N2Se3O (space group Cc)
functional: rev-vdW-DF2
volume: 19.4 Å3/atom